* ScTa3Ru4 (Pmmm): r2SCAN total spin moment (SOC included) 0.59 μB per formula unit
* Hf2Cr3Ir (P6_3/mmc): r2SCAN total spin moment (SOC included) 1.61 μB per formula unit
* Rb2IrCl6 (Fm-3m): r²SCAN+rVV10 total spin moment (SOC included) 0.54 μB per formula unit
* SrLa2Au (P4mm): r2SCAN total spin moment (SOC included) 1.40 μB per formula unit
* WNi6Pt2 (P-1): r2SCAN total spin moment (SOC included) 1.94 μB per formula unit
* Ba8Au2P (C2/m): r2SCAN total spin moment (SOC included) 0.92 μB per formula unit
* La5Zn2Sn (I4/mcm): r2SCAN total spin moment (SOC included) 0.84 μB per formula unit
* Sr5Ga2Sn (I4/mcm): r2SCAN total spin moment (SOC included) 1.28 μB per formula unit
* Ce3Ta2N6 (I4/mmm): r2SCAN total spin moment (SOC included) 3.07 μB per formula unit
* La8NTe3S3 (R-3m): r²SCAN+rVV10 total spin moment (SOC included) 0.65 μB per formula unit
* ZrTaO4 (P2_1/c): r2SCAN total spin moment (SOC included) 0.24 μB per formula unit
* Cs4PaNp3S12 (Im-3m): r²SCAN+rVV10 total spin moment (SOC included) 5.60 μB per formula unit
* Ba4BiTe2 (I4_1/amd): r²SCAN+rVV10 total spin moment (SOC included) 0.93 μB per formula unit
* Ca2Sc3Sn4 (P21/c): r2SCAN total spin moment (SOC included) 0.93 μB per formula unit
* YPa2S3 (I4/mmm): r2SCAN total spin moment (SOC included) 0.00 μB per formula unit
* K3CeU2O9 (P3m1): r²SCAN+U total spin moment (SOC included) 0.94 μB per formula unit
* Zr6GeTe2 (P-62m): r2SCAN total spin moment (SOC included) 0.89 μB per formula unit
* La12Si5Bi (Immm): r2SCAN total spin moment (SOC included) 3.18 μB per formula unit
* La12In3Bi (P4/mmm): r2SCAN total spin moment (SOC included) 1.11 μB per formula unit
* Ba6Sr8Ir (R-3): r2SCAN total spin moment (SOC included) 0.63 μB per formula unit
* FrHgF5 (Imma): r2SCAN total spin moment (SOC included) 0.07 μB per formula unit
* TaNi14Al (P4/mmm): r2SCAN total spin moment (SOC included) 6.36 μB per formula unit
* K3Np2O5F2 (I4/mmm): r2SCAN total spin moment (SOC included) 4.71 μB per formula unit
* Ta4FeAs (P4/mcc): r2SCAN total spin moment (SOC included) 0.00 μB per formula unit